We ran DFT-PBEsol on tetragonal Ag₂AuTlTiO₄ (space group No. 111) and found that its mean atomic volume is 19.0 Å³/atom.